DFT results

Task: estimate the dielectric-dependent PBE0 result for an a-Al0.6Ca0.4O1.3/GaN gate stack (remark: a learned potential made the glass).
Answer: calculated gate dielectric bandgap 6.516 eV